DFT results

Q: What does hybrid DFT (HSE06) give for cubic Ra₂PbTeO₆ (space group Fm3̄m)?
A: The calculated E_gap is 2.76 eV.

Task: estimate the r2SCAN+SOC result for monoclinic Ta₄Pd₃Au (space group Pm) ((100) biaxial strain, ε = -0.5%).
Answer: N(E) within ~0.2 eV of EF 0.658 states/eV per atom

Q: What does hybrid DFT (HSE06) give for monoclinic RbCa₂PuCl₈ (space group P2/m)?
A: The calculated E_gap is 3.62 eV.

Task: estimate the HISS result for triclinic Rb₃LuBrCl₅ (space group P1).
Answer: calculated Eg^dir 6.622 eV